K3Tl3CrBr8 [C2/m] / r²SCAN+U+rVV10 / other spins edge below the valence band top: 0.96 eV / other spins edge above the conduction band bottom: 1.43 eV
CaGeF6 [Fm-3m], holes / r²SCAN+SOC (remark: The holes are so heavy that they may hop rather than move in bands, which the calculation assumes) / Seebeck coefficient at 600 K (doping 1e+18 per cm³): 887 μV/K / Seebeck coefficient at 600 K (doping 1e+19 per cm³): 688 μV/K / Seebeck coefficient at 600 K (doping 1e+20 per cm³): 490 μV/K / Seebeck coefficient at 600 K (doping 1e+21 per cm³): 291 μV/K
Y3Co [Pnma] / r2SCAN meta-GGA / log moment slope with log volume: 5.81 / hydrostatic bulk modulus: 43.6 GPa
AgCaCl4Cs [#11] / r²SCAN+rVV10 / mean electron effective mass: 0.49 electron masses
tetragonal Ni3P(110) covered by tetragonal CoGa3(100) / r²SCAN+rVV10 / work of separation: 2.60 J/m² / shortest distance across: 2.31 Å / contact potential: -0.54 eV
Cm2RuH6 [#225] / r2SCAN meta-GGA / sizes of spin moments (with spin-orbit coupling, Cm): 6.55 μB / sizes of spin moments (with spin-orbit coupling, Ru): 0.15 μB / net spin moment (with spin-orbit coupling): 14.98 μB per formula unit
Rb6I3Br2Cl [C2/m] / r²SCAN+rVV10 / electrons per atom (filled shells, Cl 3p): 5.8 / band centre from the valence band top (filled shells, Cl 3p): -1.43 eV
Ge2NpRh2 [#139], (110) biaxial strain, ε = +1% / DFT (PBEsol) / volume: 17.3 Å³ per atom
Ga2Se2Te [#109] / DFT (PBEsol) / lowest optical phonon at the zone centre (negative if imaginary): 38.72 cm⁻¹ / mean electronic relative permittivity: 7.344 / long-wavelength refractive index (mean over directions): 2.710 / birefringence (extraordinary less ordinary index): -0.121
Ge3V12W [#47] / r2SCAN meta-GGA / resistivity times mean free path along worst axis: 18.5 ×10⁻¹⁶ Ω m²
Cl4F2K2Pt [#139] / r2SCAN meta-GGA / hole mass (in the ab plane): 5.6 m_e / hole mass (along c): 2.3 m_e
CaO4Ti2 [#98] / r2SCAN meta-GGA (remark: the magnetic order is undecided) / net magnetic moment: 0.00 μB per atom
double perovskite Ca2O6SiTi / r2SCAN meta-GGA / elastic constant (C11): 382 GPa / elastic constant (C12): 136 GPa / elastic constant (C44): 150 GPa
Ag5S4Y [#71] / r²SCAN shifted to the HSE06 gap / refractive index at long wavelengths: 2.73 / electronic permittivity: 7.47 / refractive index at 589 nm: 3.03 / birefringence at long wavelengths: 0.022 / birefringence at 589 nm: 0.247 / onset of direct absorption at 1 per μm: 1.35 eV
Ba3Cu2O5S2Sc2 [#139] / r2SCAN meta-GGA (remark: without LO-TO splitting) / highest zone-center phonon frequency: 716 cm⁻¹
O6PdV2 [#15] / r²SCAN+SOC (remark: The undoped crystal's own electrons and holes change the coefficient by 10 μV/K or more up to 10¹⁸ per cm³ at 600 K and up to 10¹⁹ at 900 K, and the second set's often at heavier doping and lower temperature too. Those values hang on the gap, and on giving electrons and holes the same relaxation time. r2SCAN usually makes a gap too narrow. HSE06 gives these bands a gap of 1.99 eV) / undoped Seebeck coefficient (600 K): 214 μV/K / undoped Seebeck coefficient (900 K): 196 μV/K
CoFe2 (001) surface [#139] / r2SCAN meta-GGA / work function: 3.85 eV
Te [#186] / r²SCAN+rVV10 / formation energy: 0.08 eV per atom [experimental value: Te (amorphous): formation enthalpy 2.7 kcal/mol (298 K, amorphous precipitate)]
AuInZr [#216] / DFT (PBEsol) / volume: 22.0 Å³ per atom
CoTiZr4 [#124] / r2SCAN meta-GGA / absorption of a small sphere in water (400 to 700 nm): 14 μm²/μm³ / absorption of a small sphere in water (700 to 1350 nm): 3.9 μm²/μm³
CeCu2K2Se4 [#12] / HSE06 hybrid DFT / theoretical band gap: 1.09 eV
monoclinic HfS3(001) covered by orthorhombic ZrGe2(010) / r²SCAN+rVV10 / shortest distance across: 2.60 Å / interface dipole: -0.288 eV
KO12P4Tb [#4] / r2SCAN meta-GGA / elastic constant (C46): -4.0 GPa
CaGe4O9 [C2] / DFT (PBEsol) / static dielectric constant: 14.0